DFT results

| Formula | Space group | System | Functional | Result |
|---|---|---|---|---|
| Y4MgH6 | I4/mmm | compare: mixture | BEEF-vdW | energy of formation ΔE_f at the BEEF-vdW level -0.547 eV atom⁻¹; BEEF-vdW ensemble spread in E_form 0.098 eV atom⁻¹; ensemble spread of the energy of decomposition into competing phases 4 meV/atom; proportion of ensemble members predicting it to be more stable than the competing-phase mixture 0.0 % |
| HfReTc | Imma | compare: mixture | BEEF-vdW | energy of formation ΔE_f at the BEEF-vdW level -0.328 eV atom⁻¹; BEEF-vdW ensemble spread in E_form 0.027 eV atom⁻¹; ensemble spread of the energy of decomposition into competing phases 6 meV/atom; proportion of ensemble members predicting it to be more stable than the competing-phase mixture 0.0 % |
| Ti₇N₈ | #225 | compare: mixture | BEEF-vdW | energy of formation ΔE_f at the BEEF-vdW level -1.521 eV atom⁻¹; BEEF-vdW ensemble spread in E_form 0.224 eV atom⁻¹; ensemble spread of the energy of decomposition into competing phases 32 meV/atom; proportion of ensemble members predicting it to be more stable than the competing-phase mixture 30 % |
| Heusler HoCu₂In | - | compare: mixture | BEEF-vdW | energy of formation ΔE_f at the BEEF-vdW level -0.340 eV atom⁻¹; BEEF-vdW ensemble spread in E_form 0.034 eV atom⁻¹; ensemble spread of the energy of decomposition into competing phases 28 meV/atom; proportion of ensemble members predicting it to be more stable than the competing-phase mixture 47 % |
| rocksalt PdH | - | compare: structure | BEEF-vdW | energy of formation ΔE_f at the BEEF-vdW level 0.051 eV atom⁻¹; BEEF-vdW ensemble spread in E_form 0.055 eV atom⁻¹; σ(ΔE) relative to the lower-energy polymorph reported in its trial 53 meV/atom; proportion of the ensemble in which it is energetically favoured over the lower-lying structure from its trial report 23 % |